Simulation summary

Compound & Symmetry & Functional & Shear modulus G [GPa] & Modulus of elasticity in tension [GPa] & Poisson ratio (ν) & Mass density [g/cm³] & Bulk modulus of elasticity [GPa] & Universal elastic anisotropy index \\
\hline
tetragonal LaSbS & P4/nmm, no. 129 & r2SCAN+rVV10 & 45.0 & 112 & 0.25 & 6.16 & 73.2 & 0.68 \\